First-principles data

compound & space group & case & functional & remark & result \\
\hline
CaMn2SbO4 & C2/c & - & r2SCAN+U & metallic, and in good metals electrons carry most of the heat & Pugh's ratio B/G 2.77; compressional wave velocity 5.75 km/s; sound velocity v$_T$ (shear mode) 2.84 km/s; average speed of sound 3.19 km/s; Debye temp. 400 K; minimum lattice thermal conductivity 1.1 W/mK \\
MoAl4 & Cm & at 600 K & r²SCAN & - & frequency at 50% cumulative lattice thermal conductivity 76 1/cm; frequency at 90% cumulative lattice thermal conductivity 214 1/cm \\
MnPd$_3$Co$_3$Pt & P4mm, no. 99 & same cell size and shape as MnFe$_3$Co$_3$Pt & HSE06 & doubtful: it relaxed to a cell whose proportions differ from the given one's by over 8% & near-Fermi-level density of states (DOS, window half-width ≈ 0.2 eV) 0.308 states/eV per atom; spin polarization around the Fermi energy -21.59 %; maximum local spin moment 4.209 μB \\
half-Heusler NbCoSn & - & - & r²SCAN & - & wavenumber ν̃ of the most intense IR line 254 1/cm; band strength A of the most intense IR absorption 2306 km/mol; infrared intensity sum 2408 km/mol; maximum polar LO phonon wavenumber 316 1/cm \\
C$_{18}$H$_{28}$FeN$_{14}$O$_2$Se$_2$ & P$\bar{1}$, no. 2 & - & r2SCAN+rVV10 & - & bulk modulus K 18 GPa \\
Ag$_2$BiF$_6$ & C2/m, no. 12 & - & r2SCAN+SOC & - & spin magnetisation 0.08 T \\
monoclinic ZrO$_2$ & - & substitutional hafnium on the zirconium site paired with substitutional tantalum on the zirconium site & r²SCAN & - & complex binding energy ((Hf$_{Zr}$–Ta$_{Zr}$)$^{+1}$ formed from Hf$_{Zr}^{0}$ + Ta$_{Zr}^{+1}$, positive if bound) 0.01 eV; complex binding energy ((Hf$_{Zr}$–Ta$_{Zr}$)$^{0}$ formed from Hf$_{Zr}^{0}$ + Ta$_{Zr}^{0}$, positive if bound) 0.00 eV \\
C18H16CoN6O2S2 & P-1 & - & r2SCAN+rVV10 & - & elastic modulus c$_{24}$ 2.4 GPa; elastic modulus c$_{25}$ 2.3 GPa; elastic modulus c$_{26}$ 1.0 GPa; elastic modulus c$_{34}$ 1.1 GPa; elastic modulus c$_{35}$ 3.6 GPa; elastic modulus c$_{36}$ -0.4 GPa \\
Ta$_2$W$_3$Nb$_2$ & R$\bar{3}$m, no. 166 & - & r²SCAN & - & theoretical density 15.41 g/cc; average nearest-neighbor distance 2.786 Å; a 4.572 Å; cell parameter along the c axis 19.63 Å; mean distance between the niobium site and the 8 closest atoms 2.804 Å \\
Ba$_3$SeS$_2$ & Immm, no. 71 & - & r2SCAN+rVV10 & - & m*$_{DOS}$ (electrons) 1.0 m_e; effective density of states in the conduction band at 300 K 2.6e+19 cm⁻³; energy of the next conduction band above the lowest one 0.44 eV; hole effective mass 0.91 m_e; density of states effective mass of holes 2.1 m_e; effective valence band density of states (300 K) 7.8e+19 cm⁻³ \\
Ca4Pt3Au & Pmm2 & - & r²SCAN & - & 5d orbital population per Pt atom (occupied states) 9.5; occupied Pt 5d band centre relative to E$_F$ -2.57 eV; 5d orbital population per Au atom (occupied states) 9.8; occupied Au 5d band centre relative to E$_F$ -4.98 eV \\
LaRh$_2$Zn$_3$ & P6/mmm, no. 191 & - & r²SCAN & - & real relative permittivity (n² − k²) at 633 nm -6.6; absorptive part ε$_2$ of the complex permittivity for 633 nm light 16 \\
BiMnGeO$_5$(100) surface & C2/c, no. 15 & top layer O, then O and BiMnGeO, from the bulk band edges & r2SCAN+U & - & surface EA 4.72 eV \\
trigonal BaSi$_2$ & P$\bar{3}$m1, no. 164 & - & r2SCAN+SOC & - & near-Fermi-level density of states (DOS, window half-width ≈ 0.2 eV) 0.284 states/eV per atom; mean Fermi speed 5.704 10⁵ m/s \\
film of CuBr(110) on ScAlO$_3$(100) & - & - & r2SCAN+rVV10 & - & ideal work of separation 0.751 J m⁻²; smallest cross-interface atomic separation 1.87 Å; interface dipole potential 1.23 eV \\
VMo$_5$ & Cmmm, no. 65 & - & r²SCAN & - & V 3d contribution to N(E$_F$) in states per eV per V atom 0.66; Mo 4d contribution to N(E$_F$) in states per eV per Mo atom 0.36 \\
Y2CrPt3Si4 & P-4m2 & - & PBEsol & - & aggregate shear-wave velocity V$_S$ 2.615 km/s; Debye temperature (elastic) 341.6 K \\
CdInSbS(11$\bar{2}$0) surface & R3m, no. 160 & 6.6 Å thick film & PBEsol+D3(BJ) & doubtful: it includes the strain energy of another functional's geometry & E$_{surf}$ 0.61 J m⁻² \\
Ca$_2$Mg$_3$Sn$_4$ & Cmce, no. 64 & - & r²SCAN & - & volume 26.3 Å³/atom \\
ordered Cs$_{0.5}$Rb$_{0.5}$EuBi & P4mm, no. 99 & - & r2SCAN+SOC & - & spin magnetisation 0.59 T \\
CsCl-type RhIn & Pm$\bar{3}$m, no. 221 & -0.8% (110) biaxial strain & PET-OMat-S (machine-learned potential) & - & minimum optical phonon frequency ω$_{min}$ at the Γ point (imaginary modes negative) 159.7 1/cm \\
HfTa$_2$W$_3$C$_6$ & P4mm, no. 99 & - & r²SCAN & - & near-Fermi-level density of states (DOS, window half-width ≈ 0.4 eV) 0.378 states/eV per atom \\
Heusler Co$_2$VSn & - & - & r²SCAN & - & 3d orbital population per Co atom (occupied states) 7.9; occupied Co 3d band centre relative to E$_F$ -2.41 eV; 3d orbital population per V atom (occupied states) 4.0; occupied V 3d band centre relative to E$_F$ -2.16 eV; 5s orbital population per Sn atom (occupied states) 1.3; occupied Sn 5s band centre relative to E$_F$ -9.25 eV \\
zircon-type YbPO$_4$ & - & 600 K & r²SCAN & - & κ$_L$ along a in a single 100 nm grain 4.0 W/mK; intragranular κ$_{lat}$ along the b axis (grain size 100 nm) 4.0 W/mK; single-grain lattice thermal conductivity κ$_l$ (c axis, 100 nm grain) 5.3 W/mK \\